First-principles data

Compound  Space group  Case  Theory  Remark  Result
monoclinic Y6GeTe3Se2  C2/m  -  r²SCAN+rVV10  metallic, and in good metals electrons carry most of the heat  bulk over shear modulus 1.68; longitudinal sound speed 4.66 km/s; transverse sound speed 2.68 km/s; mean sound speed 2.98 km/s; Debye temperature 297 K; minimum lattice thermal conductivity 0.63 W/(m K)
monoclinic silver cadmium aluminum telluride (AgCdAlTe3)  Cm  -  HSEsol  -  formation energy -0.47 eV per atom
triclinic ordered GaTe0.5S2.5  P1  -  PBEsol  -  static dielectric constant 13.3
orthorhombic erbium molybdenum boride (ErMoB4)  Pbam  (100) surface, top layer B (out of ErMoB), then B, ErMo (out of ErMoB) and B, from the bulk band edges  HSE06  4f levels left out  surface ionization energy 4.74 eV
zinc-blende magnesium monosulfide  -  r2SCAN-optimized structure  HISS  -  computed band gap 5.09 eV
orthorhombic zirconium palladium germanide (ZrPd3Ge2)  Pmc21  -  r²SCAN  -  reflectance (450 nm) 48 %; reflectance (550 nm) 47 %; reflectance (633 nm) 47 %; reflectance (650 nm) 48 %
monoclinic rubidium fluorosulfite (RbSO2F)  P21/m  -  r²SCAN shifted to the HSE06 gap  -  refractive index at long wavelengths 1.54; electronic permittivity 2.36; refractive index at 589 nm 1.55; birefringence at long wavelengths 0.118; birefringence at 589 nm 0.125; Abbe number 52
tetragonal lithium mercury cadmium sulfide (Li12HgCd5S12)  P-42m  -  derived from HSE06, and from the study of doping limits (r²SCAN+rVV10, against HSE06's band edges)  -  span between the two doping limits 0.72 eV
trigonal La-Gd-Th-Pu compound La5GdTh8Pu  P3m1  -  r²SCAN  -  shear modulus 27.7 GPa; Young's modulus 66 GPa
tetragonal lanthanum indium oxide (LaInO)  P4/nmm  (102) surface  r²SCAN  -  work function 2.79 eV
monoclinic Ba3PI2  C2/m  -  r²SCAN+rVV10  -  field gradient Vzz (P) 0.47 ×10²¹ V/m²; field gradient's asymmetry (P) 0.15
film of P63/mmc C(0001) on I41md NbP(001)  -  -  r²SCAN+rVV10  -  shortest distance across 2.34 Å
orthorhombic dysprosium nickel germanide (DyNiGe)  Pnma  -  r²SCAN  -  elastic constant (C44) 79.8 GPa; elastic constant (C55) 67.8 GPa; elastic constant (C66) 61.1 GPa
ilmenite-type ZnGeO3  R-3  at 300 K  r²SCAN  -  frequency below which heat is carried (50%) 74 cm-1; frequency below which heat is carried (90%) 208 cm-1
orthorhombic rubidium zinc scandium telluride (RbZnScTe3)  Cmcm  -  r²SCAN+rVV10  -  field gradient Vzz (Rb) 1.20 ×10²¹ V/m²; field gradient's asymmetry (Rb) 0.24; quadrupole coupling size (Rb) 3.87 MHz; highest NQR line (Rb) 1.95 MHz; field gradient Vzz (Zn) -2.02 ×10²¹ V/m²; field gradient's asymmetry (Zn) 0.83
orthorhombic uranium chromium carbide (UCrC2)  Pnma  -  r²SCAN  -  largest spin moment within a sphere 1.49 μB; best other order less best altermagnet -66 meV per magnetic atom
orthorhombic lanthanum rhodium iridium boride (LaRhIr2B2)  Cmmm  -  r²SCAN  -  field gradient's asymmetry (B) 0.57
Ba3ScSb2O9  P-3m1  -  r²SCAN  -  daylight through a 10 nm film 87 %; width of hyperbolic range 0.67 eV; mean interband ε2 from 800 to 2500 nm 0.03
orthorhombic barium tin sulfide (BaSnS3)  Pnma  vanadium at the Sn position  r²SCAN+rVV10 with HSE06 band edges  -  zero phonon line (electron capture at charge +1) 1.15 eV; relaxation energy (electron capture at charge +1) 0.56 eV; mean phonon energy (electron capture at charge +1) 28 meV; lower bound on the Huang Rhys factor (electron capture at charge +1) 19.8; classical barrier to nonradiative capture (electron capture at charge +1) 0.15 eV; emission peak if radiative (electron capture at charge +1) 0.59 eV
BaZnBe2(BO3)2F2  P-3  -  r²SCAN  -  field gradient Vzz (B) 2.68 ×10²¹ V/m²; field gradient's asymmetry (B) 0.00; quadrupole coupling size (B) 2.63 MHz; highest NQR line (B) 1.32 MHz; field gradient Vzz (O) -5.80 ×10²¹ V/m²; field gradient's asymmetry (O) 0.99
monoclinic Pd-Pt-Ag compound Pd3Pt3Ag2  C2/m  -  r²SCAN  -  volume 15.6 Å³ per atom
cubic Ra2LuPoO6  Fm-3m  -  r²SCAN  -  mean interband ε2 from 800 to 2500 nm 0.01
triclinic aluminium orthovanadate (AlVO4)  P-1  Mg at the Al position, Wyckoff site 2i, x = 0.46, y = 0.38, z = 0.71  r²SCAN with HSE06 band edges  further charges may be stable  zero phonon line (electron capture at charge 0) 3.55 eV; relaxation energy (electron capture at charge 0) 0.83 eV; mean phonon energy (electron capture at charge 0) 79 meV; lower bound on the Huang Rhys factor (electron capture at charge 0) 10.5; classical barrier to nonradiative capture (electron capture at charge 0) 2.24 eV; emission peak if radiative (electron capture at charge 0) 2.73 eV
orthorhombic Co-Rh-Pt compound Co3Rh3Pt2  Pmmm  -  r²SCAN  -  magnetisation 1.00 T; spin polarisation at Fermi level -24 %